Simulation summary

Ti2VPtN (space group P4/mmm) by OFR2 => unit cell volume 64.56 Å³, number of atoms in the cell 5
SrPt2BiP (space group I4mm) by PBEsol => unit cell volume 216.4 Å³, number of atoms in the cell 10
strontium boride (space group Pm-3m) by r2SCAN+rVV10 => unit cell volume (Z = 1) 73.22 Å³, volume per atom 10.46 Å³
CdCo3O4 (space group P-4m2) by PBE (remark: not the ground state) => unit cell volume 101.9 Å³, number of atoms in the cell 8